Calculated properties

[phonons alone in r²SCAN, at 300 K] MoN2Zr2 [I4/mmm, no. 139], spin-orbit: if heavy: phonon-limited resistivity at 300 K in r2SCAN, with any correction for spin-orbit coupling = 19.74 μΩ cm, mean free path of electrons at 300 K in r2SCAN, with any correction for spin-orbit coupling = 6.8 nm